DFT results

We ran r2SCAN+rVV10 on C18H54B2P2Si4 (space group P-1) and found that its elastic constant C44 is 7.2 GPa, its elastic constant C55 is 5.1 GPa, its elastic constant C66 is 4.3 GPa, its elastic constant C14 is -0.9 GPa, its elastic constant C15 is 0.8 GPa and its elastic constant C16 is -2.4 GPa. When NdPmAl2O6 (space group Imm2) is calculated with DFT (r2SCAN), the E_f is -3.58 eV/atom.